Computed values

Formula  Symmetry  Theory  Adsorption energy of whole CH4 in r2SCAN [eV]
(131) YNiGe$_2$ surface  Cmcm, orthorhombic  r2SCAN  -0.21